Simulation summary

compound & theory & remark & result \\
\hline
ML antimony telluride on a purple plague (111) electrode & r²SCAN+rVV10 & - & work per unit area to rigidly separate the interface 0.803 J/m^2; interlayer distance 2.722 Å; contact work function 4.445 eV \\
ML bismuth selenide on a tungsten disilicide (110) electrode & r²SCAN+rVV10 & the sheet didn't stay whole & work per unit area to rigidly separate the interface 1.19 J/m^2; interlayer distance 2.52 Å; contact work function 4.32 eV \\
ML h-BN on an indium(101) electrode & r²SCAN+rVV10 & - & work per unit area to rigidly separate the interface 0.283 J/m^2; interlayer distance 3.654 Å; contact work function 3.919 eV; vacuum level change (sheet-covered minus bare surface) -0.380 eV \\
monolayer ZrSe3 on Zr(10-10) & r²SCAN+rVV10 & the sheet didn't stay whole & work per unit area to rigidly separate the interface 5.634 J/m^2; interlayer distance 1.505 Å; contact work function 3.779 eV; vacuum level change (sheet-covered minus bare surface) 1.631 eV \\
ML tin selenide on a scandium(10-10) electrode & r²SCAN+rVV10 & the sheet didn't stay whole & work per unit area to rigidly separate the interface 4.21 J/m^2; contact work function 3.67 eV; vacuum level change (sheet-covered minus bare surface) 0.808 eV \\
ML phosphorene on an indium(101) electrode & r²SCAN+rVV10 & - & work per unit area to rigidly separate the interface 0.514 J/m^2; interlayer distance 3.11 Å; contact work function 3.96 eV; vacuum level change (sheet-covered minus bare surface) 0.475 eV \\
ML gallium selenide on a silver(111) electrode & r²SCAN+rVV10 & - & work per unit area to rigidly separate the interface 0.503 J/m^2; interlayer distance 2.87 Å; contact work function 4.54 eV; vacuum level change (sheet-covered minus bare surface) -0.595 eV \\
ML phosphorene on a tin(101) electrode & r²SCAN+rVV10 & - & work per unit area to rigidly separate the interface 0.444 J/m^2; interlayer distance 3.10 Å; contact work function 4.178 eV; vacuum level change (sheet-covered minus bare surface) 0.281 eV \\
ML tungsten disulfide on a nickel(111) electrode & r²SCAN+rVV10 & - & work per unit area to rigidly separate the interface 1.189 J/m^2; interlayer distance 2.145 Å; contact work function 5.035 eV; vacuum level change (sheet-covered minus bare surface) -0.411 eV \\
ML MoSSe (Se side down) on a palladium(111) electrode & r²SCAN+rVV10 & - & work per unit area to rigidly separate the interface 1.29 J/m^2; interlayer distance 2.40 Å; contact work function 5.28 eV; vacuum level change (sheet-covered minus bare surface) 0.186 eV \\